Calculated properties

Calculations on BaCu2Al3 (P6/mmm) with DFT-HSE06 yield a calculated energy band gap of 0.00 eV.

Calculations on Be2Zn3Se2Te3 (R3m) with PET-OMat-S (machine-learned potential) yield a lowest Γ-point phonon frequency excluding acoustic modes (imaginary reported as negative) of 34.50 1/cm.

With DFT-r2SCAN, we obtain for orthorhombic CaCuAl₃ (Pnma, No. 62) a main component Vzz of the EFG tensor at Ca of 1.50 ×10²¹ V/m², an asymmetry parameter of the electric field gradient at Ca of 0.42, a Ca NQCC (absolute value) of 1.48 MHz, a maximum calcium nuclear quadrupole resonance (NQR) frequency of 0.312 MHz, a main component Vzz of the EFG tensor at Cu of 0.89 ×10²¹ V/m² and an asymmetry parameter of the electric field gradient at Cu of 0.60.

Calculations on orthorhombic PbC₄N₆ (Pnma, No. 62) with DFT-r2SCAN yield a b-axis electron effective mass of 1.6 m_0 and an electron effective mass along the a axis of 16 m_0.

Calculations on hexagonal TiPtAl (P6₃/mmc, No. 194) with LAK yield a density of states within about 0.2 eV of the Fermi energy of 0.670 states/eV per atom.

Calculations on tetragonal Hf₄Pd₁₅Au (P4/mmm, No. 123) with DFT-r2SCAN yield an interband ε2 averaged over 800–2500 nm of 17.

With r²SCAN+rVV10 with HSE06 band edges, we obtain for Li at the Zn position in orthorhombic ordered Mg₀.₅Zn₀.₅Se (Pmn2₁, No. 31) (remark: further charges may be stable) a number of unpaired electrons per defect of charge 0 of 1 and a number of unpaired electrons per defect of charge -1 of 0.00.

With DFT-r2SCAN, we obtain for LiLa2NbO6 (P21/c) (at 300 K) a 50% quantile of the κL-weighted phonon frequency distribution of 50 1/cm and a 90% quantile of the κL-weighted phonon frequency distribution of 257 1/cm.

With r²SCAN+rVV10, we obtain for hexagonal LaAuSn (P6₃mc, No. 186) a ΔEf of -0.96 eV per atom.

Calculations on Cl at the O position in monoclinic SnHPO₄ (P2₁/c, No. 14) (4e site (0.49, 0.08, 0.77)) with DD-RSH-CAM yield a charge-state transition level (+/-) referenced to the VBM of 3.25 eV and a charge-state transition level (+/-) under the CBM of 2.43 eV.

Calculations on orthorhombic K₂Ga₂As₂O₇ (Imm2, No. 44) with DFT-HSE06 yield a calculated energy band gap of 4.76 eV.

With DFT-r2SCAN, we obtain for FeRu4Al5 (P4/mmm) a plasma energy ħω_p of 4.87 eV, a Fermi-surface rms average of vF of 4.79 ×10⁵ m/s, an interconnect figure of merit ρλ of 11.5 ×10⁻¹⁶ Ω m², a lowest free-carrier plasma energy of 3.54 eV, a largest principal plasma frequency of 5.42 eV and a ρλ product along the best axis of 9.16 ×10⁻¹⁶ Ω m².

Calculations on monoclinic VPd₂Pt₈ (C2/m, No. 12) with DFT-r2SCAN yield a m(V) of -0.60 μB and a m(Pd) of 0.06 μB.

With DFT-HSE06, we obtain for La vacancy in RbLaW2O8 (C2/m) (remark: further charges may be stable) a charge-state transition level (3+/+) referenced to the VBM of 0.70 eV, a charge-state transition level (3+/+) under the CBM of 4.49 eV, a charge-state transition level (+/3-) referenced to the VBM of 1.81 eV and a charge-state transition level (+/3-) under the CBM of 3.39 eV.

With r²SCAN+rVV10, we obtain for D022 VPt3 (I4/mmm) a calculated energy band gap of 0.00 eV.

Calculations on rhombohedral La₂Rh₆SnB (R3̄m, No. 166) with DFT-r2SCAN yield a reflectivity at 450 nm of 49 %, a reflectivity at 550 nm of 57 %, a reflectivity at 633 nm of 63 % and a reflectivity at 650 nm of 63 %.

With DFT-HSE06, we obtain for brownmillerite Ca₂MnGaO₅ (Ima2, No. 46) a calculated minimum direct energy gap of 0.30 eV.

Calculations on K4BaU3O12 (Im-3m) with r²SCAN+SOC yield a Seebeck coefficient S of the undoped material at 900 K of 952 uV/K.

With DFT-r2SCAN, we obtain for rhombohedral TaW₂Mo₂ (R3̄m, No. 166) a density of states within about 0.2 eV of the Fermi energy of 0.398 states/eV per atom.

With PBEsol+SOC, we obtain for cubic PuTe (Pm3̄m, No. 221) a net magnetic moment μ of 2.78 μB per atom.

With DFT-r2SCAN, we obtain for a (111) slab of B20 PdAl (outermost layer Al, subsurface 3 Pd) a vacuum work function of 4.52 eV.

With r²SCAN+rVV10, we obtain for Al4(P2S6)3 (C2) (at 600 K) a median group velocity of heat-carrying phonons along the direction of highest thermal conductivity of 3.6 km/s and a median lifetime of the phonons responsible for heat conduction along the easiest heat-flow direction of 8.7 ps.

Calculations on orthorhombic NiPd₅Au₆ (Immm, No. 71) with DFT-r2SCAN yield a calculated energy band gap of 0.00 eV.

With r²SCAN+rVV10, we obtain for non-crystalline B₀.₅₄N₀.₄₆ (density 2.716 g/cm³) (remark: a learned potential made the glass; this method failed its lab check; its conductivities tend to be low) a thermal conductivity (Allen-Feldman, 100 K) of 0.444 W/(m·K), a thermal conductivity (Allen-Feldman, 150 K) of 0.829 W/(m·K), a thermal conductivity (Allen-Feldman, 200 K) of 1.22 W/(m·K), a thermal conductivity (Allen-Feldman, 250 K) of 1.58 W/(m·K), a thermal conductivity (Allen-Feldman, 400 K) of 2.33 W/(m·K) and a thermal conductivity (Allen-Feldman, 500 K) of 2.63 W/(m·K).